r²SCAN run on Lu3NiGa5 [P-62m] finished: plasma frequency = 3.0 eV, square root of the mean-square Fermi velocity = 0.51 ×10⁶ m/s, N(EF) for both spins = 0.25 per eV per atom, λe-ph = 0.22, transport e-ph coupling strength (λtr) = 0.22, λtr-weighted median phonon energy = 16 meV
PBEsol+SOC run on Hf3Cu4Si2 [P-62m] finished: plasma frequency = 2.3 eV, square root of the mean-square Fermi velocity = 0.27 ×10⁶ m/s, N(EF) for both spins = 0.41 per eV per atom, λe-ph = 0.29, transport e-ph coupling strength (λtr) = 0.31, λtr-weighted median phonon energy = 16 meV
PBEsol+SOC run on Ti2MnPt [P4/mmm] finished: plasma frequency = 4.2 eV, square root of the mean-square Fermi velocity = 0.38 ×10⁶ m/s, ω_log = 14 meV, λ-weighted rms phonon frequency √⟨ω²⟩ = 20 meV, EPC constant λ × second moment of the phonon energy ⟨ω²⟩ = 220 meV², energy below which phonons contribute 50% of the EPC constant λ = 10 meV
r²SCAN run on SrLaAg2Ge2 [P-3m1] finished: plasma frequency along the a axis = 3.5 eV, ħω_p,c = 1.2 eV
r²SCAN run on Pd5TlP [P4/mmm] finished: plasma frequency along the a axis = 3.0 eV, ħω_p,c = 3.7 eV
GGA-PBEsol run on SmCoSb2 [P4/nmm] finished: ħω_p for each spin channel = 2.3 eV, density of states at the Fermi level per spin = 0.26 per eV per atom, λe-ph (spin-up and spin-down carriers, each) = 0.34, transport EPC parameter in each spin channel = 0.36
GGA-PBEsol run on MnRh3Ga2 [P-3m1] finished: majority-spin plasma energy = 3.0 eV, majority-spin DOS at EF = 0.20 per eV per atom, majority-spin electron–phonon coupling constant λ = 0.15, λtr (majority spin) = 0.15, plasma frequency of the minority-spin carriers = 2.2 eV, minority-spin DOS at EF = 0.09 per eV per atom
r²SCAN run on Ta5Ge3 [I4/mcm] finished: plasma frequency = 4.0 eV, square root of the mean-square Fermi velocity = 0.52 ×10⁶ m/s, N(EF) for both spins = 0.37 per eV per atom, λe-ph = 0.46, transport e-ph coupling strength (λtr) = 0.45, λtr-weighted median phonon energy = 14 meV
r²SCAN run on γ-brass Cu5Zn8 finished: plasma frequency = 6.1 eV, square root of the mean-square Fermi velocity = 1.14 ×10⁶ m/s, N(EF) for both spins = 0.14 per eV per atom, λe-ph = 0.20, transport e-ph coupling strength (λtr) = 0.21, λtr-weighted median phonon energy = 12 meV
PBEsol+SOC run on SrAu2Al2 [P4/nmm] finished: plasma frequency = 4.5 eV, square root of the mean-square Fermi velocity = 0.59 ×10⁶ m/s, N(EF) for both spins = 0.46 per eV per atom, λe-ph = 0.51, transport e-ph coupling strength (λtr) = 0.53, λtr-weighted median phonon energy = 7.6 meV
r²SCAN run on Hf2NbC3 [P-3m1] finished: plasma frequency = 4.8 eV, square root of the mean-square Fermi velocity = 0.65 ×10⁶ m/s, N(EF) for both spins = 0.25 per eV per atom, λe-ph = 0.54, transport e-ph coupling strength (λtr) = 0.64, λtr-weighted median phonon energy = 24 meV
r²SCAN run on VGaAl2 [I4/mmm] finished: plasma frequency along the a axis = 1.7 eV, ħω_p,c = 1.2 eV
PBEsol+SOC run on Nb3Te [Pm-3n] finished: plasma frequency = 4.6 eV, square root of the mean-square Fermi velocity = 0.51 ×10⁶ m/s, ω_log = 19 meV, λ-weighted rms phonon frequency √⟨ω²⟩ = 21 meV, EPC constant λ × second moment of the phonon energy ⟨ω²⟩ = 250 meV², energy below which phonons contribute 50% of the EPC constant λ = 20 meV
PBEsol+SOC run on full-Heusler Ni2ZrSn finished: plasma frequency = 3.9 eV, square root of the mean-square Fermi velocity = 0.42 ×10⁶ m/s, N(EF) for both spins = 0.51 per eV per atom, λe-ph = 0.73, transport e-ph coupling strength (λtr) = 0.78, λtr-weighted median phonon energy = 7.6 meV
PBEsol+SOC run on PtAuAl4 [P4/mmm] finished: plasma frequency along the a axis = 7.2 eV, ħω_p,c = 6.8 eV
PBEsol+SOC run on Ca2IrSi [R3m] finished: plasma frequency along the a axis = 4.3 eV, ħω_p,c = 2.8 eV
r²SCAN run on As3Se2 [R-3m] finished: plasma frequency along the a axis = 3.4 eV, ħω_p,c = 2.5 eV
r²SCAN run on TbNi4B [P6/mmm] finished: plasma frequency along the a axis = 2.9 eV, ħω_p,c = 4.9 eV
r²SCAN run on Cu3Si (tricopper silicide) [I4/mmm] finished: plasma frequency = 7.4 eV, square root of the mean-square Fermi velocity = 0.94 ×10⁶ m/s, N(EF) for both spins = 0.27 per eV per atom, λe-ph = 0.26, transport e-ph coupling strength (λtr) = 0.30, λtr-weighted median phonon energy = 20 meV
r²SCAN run on LiRh3 [Imm2] finished: plasma frequency = 6.6 eV, square root of the mean-square Fermi velocity = 0.52 ×10⁶ m/s, N(EF) for both spins = 0.81 per eV per atom, λe-ph = 0.41, transport e-ph coupling strength (λtr) = 0.45, λtr-weighted median phonon energy = 20 meV
r²SCAN run on La2Y2Rh3 [I213] finished: plasma frequency = 2.4 eV, square root of the mean-square Fermi velocity = 0.31 ×10⁶ m/s, N(EF) for both spins = 0.57 per eV per atom, λe-ph = 0.63, transport e-ph coupling strength (λtr) = 0.62, λtr-weighted median phonon energy = 6.2 meV
r²SCAN run on MoP (molybdenum phosphide) [Pnma] finished: plasma frequency = 3.5 eV, square root of the mean-square Fermi velocity = 0.38 ×10⁶ m/s, N(EF) for both spins = 0.47 per eV per atom, λe-ph = 0.45, transport e-ph coupling strength (λtr) = 0.47, λtr-weighted median phonon energy = 23 meV